Ce1 Cl8 Cs1 K2 [#10] was studied in r2SCAN+rVV10, where its hull distance equals 39 meV/atom, its atomization energy per atom equals 3.61 eV atom⁻¹, its density of states at the Fermi level equals 0.09 per eV per atom, its γ_band equals 2.6 mJ/(mol K²) and its ρ_calc equals 2.98 g/cm3.
Ca1 Pt2 Si3 [#12] was studied in DFT (r2SCAN), where its hull distance equals 100 meV/atom, its atomization energy per atom equals 5.32 eV atom⁻¹, its density of states at the Fermi level equals 0.21 per eV per atom, its γ_band equals 3.00 mJ/(mol K²), its ρ_calc equals 8.48 g/cm3 and its SOC-corrected formation energy equals -0.738 eV atom⁻¹.
Within r2SCAN+rVV10, Bi4 Pd1 Rh3 Sr2 [#115] is found to have a hull distance of 32 meV/atom, an atomization energy per atom of 4.10 eV atom⁻¹, a density of states at the Fermi level of 0.58 per eV per atom, a γ_band of 13.6 mJ/(mol K²), a ρ_calc of 9.82 g/cm3 and a SOC-corrected formation energy of -0.455 eV atom⁻¹.
Within DFT (r2SCAN), Au1 N1 Sc3 [#15] is found to have a hull distance of 0.0 meV/atom, an atomization energy per atom of 5.39 eV atom⁻¹, a density of states at the Fermi level of 0.73 per eV per atom, a γ_band of 8.60 mJ/(mol K²), a ρ_calc of 6.82 g/cm3 and a SOC-corrected formation energy of -1.356 eV atom⁻¹.
PdPS (palladium phosphide sulfide) [#29] was studied in DFT (r2SCAN), where its hull distance equals 90 meV/atom, its atomization energy per atom equals 3.90 eV atom⁻¹, its density of states at the Fermi level equals 0.55 per eV per atom, its γ_band equals 3.87 mJ/(mol K²) and its ρ_calc equals 5.60 g/cm3. In experiments on PdPS (Pbcn), the density is 5.23 g/cm³ (single crystal, from lattice constants, X-ray diffraction).
As1 Fe1 Pd1 [#11] was studied in DFT (r2SCAN), where its hull distance equals 51 meV/atom, its atomization energy per atom equals 4.07 eV atom⁻¹, its density of states at the Fermi level equals 0.45 per eV per atom, its γ_band equals 3.15 mJ/(mol K²) and its ρ_calc equals 8.97 g/cm3.
Al2 Fe1 Rh4 Sc1 [#123] was studied in DFT (r2SCAN), where its hull distance equals 0.0 meV/atom, its atomization energy per atom equals 5.65 eV atom⁻¹, its density of states at the Fermi level equals 0.19 per eV per atom, its γ_band equals 3.52 mJ/(mol K²) and its ρ_calc equals 8.39 g/cm3.
Zr3Pd2ZnAl3 [P-62m] was studied in DFT (r2SCAN), where its hull distance equals 95 meV/atom, its atomization energy per atom equals 4.79 eV atom⁻¹, its density of states at the Fermi level equals 0.58 per eV per atom, its γ_band equals 12.33 mJ/(mol K²) and its ρ_calc equals 6.63 g/cm3.
Within DFT (r2SCAN), CoAuAl2 [P4/mmm] is found to have a hull distance of 60 meV/atom, an atomization energy per atom of 4.25 eV atom⁻¹, a density of states at the Fermi level of 0.17 per eV per atom, a γ_band of 1.64 mJ/(mol K²), a ρ_calc of 9.37 g/cm3 and a SOC-corrected formation energy of -0.427 eV atom⁻¹.
Within DFT (r2SCAN), B6 Ta4 V1 [#65] is found to have a hull distance of 38 meV/atom, an atomization energy per atom of 7.52 eV atom⁻¹, a density of states at the Fermi level of 0.29 per eV per atom, a γ_band of 7.4 mJ/(mol K²), a ρ_calc of 12.26 g/cm3 and a SOC-corrected formation energy of -0.825 eV atom⁻¹.
Within DFT (r2SCAN), Ni1 Pd3 Pt4 [#12] is found to have a hull distance of 28 meV/atom, an atomization energy per atom of 5.01 eV atom⁻¹, a density of states at the Fermi level of 1.26 per eV per atom, a γ_band of 23.84 mJ/(mol K²), a ρ_calc of 16.37 g/cm3 and a SOC-corrected formation energy of -0.050 eV atom⁻¹.
Within r2SCAN+rVV10, Bi2 Pd1 Pt1 Sr1 [#11] is found to have a hull distance of 22 meV/atom, an atomization energy per atom of 4.14 eV atom⁻¹, a density of states at the Fermi level of 0.43 per eV per atom, a γ_band of 5.05 mJ/(mol K²), a ρ_calc of 10.66 g/cm3 and a SOC-corrected formation energy of -0.559 eV atom⁻¹.
Within DFT (r2SCAN), In1 Sc5 Si2 [#140] is found to have a hull distance of 22 meV/atom, an atomization energy per atom of 4.67 eV atom⁻¹, a density of states at the Fermi level of 0.68 per eV per atom, a γ_band of 12.80 mJ/(mol K²) and a ρ_calc of 3.90 g/cm3.
TiIrAuZn [P4mm] was studied in DFT (r2SCAN), where its hull distance equals 53 meV/atom, its atomization energy per atom equals 4.72 eV atom⁻¹, its density of states at the Fermi level equals 0.49 per eV per atom, its γ_band equals 4.60 mJ/(mol K²), its ρ_calc equals 13.63 g/cm3 and its SOC-corrected formation energy equals -0.548 eV atom⁻¹.
Within r2SCAN+rVV10, As1 Bi1 Sb2 [#160] is found to have a hull distance of 76 meV/atom, an atomization energy per atom of 2.75 eV atom⁻¹, a density of states at the Fermi level of 0.17 per eV per atom, a γ_band of 1.56 mJ/(mol K²), a ρ_calc of 7.11 g/cm3 and a SOC-corrected formation energy of 0.065 eV atom⁻¹.
K1 Tl1 [#194] was studied in DFT (r2SCAN), where its hull distance equals 35 meV/atom, its atomization energy per atom equals 1.62 eV atom⁻¹, its density of states at the Fermi level equals 0.15 per eV per atom, its γ_band equals 0.72 mJ/(mol K²), its ρ_calc equals 5.17 g/cm3 and its SOC-corrected formation energy equals -0.202 eV atom⁻¹. In experiments on K1 Tl1 (Cmce), the formation enthalpy is -13.5 kcal/mol (298 K).
Within r2SCAN+rVV10, Ca1 Sb2 Zr1 [#166] is found to have a hull distance of 0.0 meV/atom, an atomization energy per atom of 4.44 eV atom⁻¹, a density of states at the Fermi level of 0.20 per eV per atom, a γ_band of 1.88 mJ/(mol K²), a ρ_calc of 5.57 g/cm3 and a SOC-corrected formation energy of -0.999 eV atom⁻¹.
Ag1 Cu1 In1 Zr1 [#216] was studied in DFT (r2SCAN), where its hull distance equals 75 meV/atom, its atomization energy per atom equals 3.90 eV atom⁻¹, its density of states at the Fermi level equals 0.34 per eV per atom, its γ_band equals 3.24 mJ/(mol K²) and its ρ_calc equals 8.77 g/cm3.
Ag1 Ca1 Zn11 [#12] was studied in DFT (r2SCAN), where its hull distance equals 57 meV/atom, its atomization energy per atom equals 1.76 eV atom⁻¹, its density of states at the Fermi level equals 0.34 per eV per atom, its γ_band equals 10.4 mJ/(mol K²) and its ρ_calc equals 7.04 g/cm3.
Mg2 Rh1 Sc1 [#139] was studied in DFT (r2SCAN), where its hull distance equals 50 meV/atom, its atomization energy per atom equals 3.71 eV atom⁻¹, its density of states at the Fermi level equals 0.37 per eV per atom, its γ_band equals 3.52 mJ/(mol K²) and its ρ_calc equals 4.23 g/cm3.
Bi3 O7 Sc1 [#20] was studied in DFT (r2SCAN), where its hull distance equals 91 meV/atom, its atomization energy per atom equals 4.48 eV atom⁻¹, its density of states at the Fermi level equals 0.07 per eV per atom, its γ_band equals 1.8 mJ/(mol K²), its ρ_calc equals 8.35 g/cm3 and its SOC-corrected formation energy equals -1.552 eV atom⁻¹.
YMgPt2Ga4 [Amm2] was studied in DFT (r2SCAN), where its hull distance equals 15 meV/atom, its atomization energy per atom equals 4.38 eV atom⁻¹, its density of states at the Fermi level equals 0.32 per eV per atom, its γ_band equals 6.00 mJ/(mol K²), its ρ_calc equals 9.16 g/cm3 and its SOC-corrected formation energy equals -0.802 eV atom⁻¹.
Bi3 O7 Pd1 [#20] was studied in DFT (r2SCAN), where its hull distance equals 62 meV/atom, its atomization energy per atom equals 3.79 eV atom⁻¹, its density of states at the Fermi level equals 0.42 per eV per atom, its γ_band equals 10.9 mJ/(mol K²), its ρ_calc equals 9.10 g/cm3 and its SOC-corrected formation energy equals -0.852 eV atom⁻¹.
Within DFT (r2SCAN), Pd3 Ta2 [#139] is found to have a hull distance of 110 meV/atom, an atomization energy per atom of 5.96 eV atom⁻¹, a density of states at the Fermi level of 0.59 per eV per atom, a γ_band of 7.00 mJ/(mol K²), a ρ_calc of 14.26 g/cm3 and a SOC-corrected formation energy of -0.310 eV atom⁻¹.
Na3Hg2 [P42/mnm] was studied in DFT (r2SCAN), where its hull distance equals 53 meV/atom, its atomization energy per atom equals 1.01 eV atom⁻¹, its density of states at the Fermi level equals 0.43 per eV per atom, its γ_band equals 5.10 mJ/(mol K²), its ρ_calc equals 5.77 g/cm3 and its SOC-corrected formation energy equals -0.202 eV atom⁻¹. In experiments on it, the density is 5.66 g/cm³ (Na3Hg2 type, X-ray density from lattice parameters) and the formation enthalpy is -21.9 kcal/mol (298 K).
Zn2SnSb2 [I4cm] was studied in r2SCAN+rVV10, where its hull distance equals 112 meV/atom, its atomization energy per atom equals 2.44 eV atom⁻¹, its density of states at the Fermi level equals 0.22 per eV per atom, its γ_band equals 2.55 mJ/(mol K²), its ρ_calc equals 6.54 g/cm3 and its SOC-corrected formation energy equals 0.046 eV atom⁻¹.
Within DFT (r2SCAN), Cu3 Mn2 O4 S4 Sr4 [#72] is found to have a hull distance of 21 meV/atom, an atomization energy per atom of 4.75 eV atom⁻¹, a density of states at the Fermi level of 0.05 per eV per atom, a γ_band of 1.9 mJ/(mol K²) and a ρ_calc of 5.11 g/cm3.
Mo1 Nb2 Se4 Te2 [#160] was studied in r2SCAN+rVV10, where its hull distance equals 7 meV/atom, its atomization energy per atom equals 4.70 eV atom⁻¹, its density of states at the Fermi level equals 0.37 per eV per atom, its γ_band equals 7.83 mJ/(mol K²), its ρ_calc equals 6.70 g/cm3 and its SOC-corrected formation energy equals -0.771 eV atom⁻¹.
Zr2Si (dizirconium silicide) [#139] was studied in DFT (r2SCAN), where its hull distance equals 99 meV/atom, its atomization energy per atom equals 6.08 eV atom⁻¹, its density of states at the Fermi level equals 0.54 per eV per atom, its γ_band equals 3.84 mJ/(mol K²) and its ρ_calc equals 5.98 g/cm3. In experiments on Zr2Si (C16, I4/mcm), the density is 6 g/cm³.
AgPtO3 [Fd-3m] was studied in DFT (r2SCAN), where its hull distance equals 36 meV/atom, its atomization energy per atom equals 3.84 eV atom⁻¹, its density of states at the Fermi level equals 0.54 per eV per atom, its γ_band equals 6.40 mJ/(mol K²), its ρ_calc equals 9.22 g/cm3 and its SOC-corrected formation energy equals -0.445 eV atom⁻¹.
Within DFT (r2SCAN), Ca1 Ga1 Mg1 Zn1 [#216] is found to have a hull distance of 80 meV/atom, an atomization energy per atom of 2.31 eV atom⁻¹, a density of states at the Fermi level of 0.25 per eV per atom, a γ_band of 2.36 mJ/(mol K²) and a ρ_calc of 4.03 g/cm3.
Within DFT (r2SCAN), Al4 Co5 Cr1 [#123] is found to have a hull distance of 43 meV/atom, an atomization energy per atom of 4.54 eV atom⁻¹, a density of states at the Fermi level of 0.37 per eV per atom, a γ_band of 8.7 mJ/(mol K²) and a ρ_calc of 6.64 g/cm3.